When monoclinic WTiSSe3 (space group C2/m) (at 1.5 GPa) is calculated with r2SCAN+D3(BJ), the longest center-to-vertex distance in the S coordination polyhedron is 2.488 Å and the (V − V_0)/V_0 is -3.201 %.